DFT results

rhombohedral Li4EuTe3 (R-3m) / GGA-PBE / unit-cell volume (hexagonal axes): 628.3 Å³ / number of formula units Z: 3
monoclinic InGa2PaBr8 (P2/m) / r2SCAN+rVV10 / unit-cell volume: 437.8 Å³ / number of formula units Z: 1 / volume per atom: 36.48 Å³
orthorhombic ordered Hf0.25Zr0.75S2 (Amm2) / GGA-PBEsol / unit-cell volume (24 atoms): 478.4 Å³
orthorhombic ZrTiNb2B8 (Cmmm) / GGA-PBEsol / unit-cell volume: 219.9 Å³ / number of formula units Z: 2 / volume per atom: 9.162 Å³
monoclinic BaCoGe (C2/m) / r²SCAN / unit-cell volume (12 atoms): 311.3 Å³
TaNb5Ru2 (I4/mmm) / GGA-PBEsol / unit-cell volume: 263.8 Å³ / number of formula units Z: 2 / volume per atom: 16.49 Å³
monoclinic CdMg3Se2STe (Cm) / GGA-PBEsol / unit-cell volume (16 atoms): 436.0 Å³
tetragonal GaAl4As4Bi (I-4m2) / PET-OMat-S (machine-learned potential) / unit-cell volume: 507.2 Å³ / number of atoms in the cell: 20 / volume per atom: 25.36 Å³
monoclinic KRb2Tl3I6 (C2/m) / PET-OMAD-S (machine-learned potential) / unit-cell volume: 1045 Å³ / number of atoms in the cell: 24
rhombohedral zinc silicon phosphide (R3m) / GGA-PBEsol / unit-cell volume (hexagonal axes): 226.3 Å³ / number of atoms in the cell: 12 / volume per atom: 18.86 Å³
monoclinic Ca3Y2S6 (C2/m) / r²SCAN / unit-cell volume (Z = 2): 537.7 Å³
Ti3Ge (Pm-3n) / optB88-vdW / unit-cell volume: 127.4 Å³ / number of atoms in the cell: 8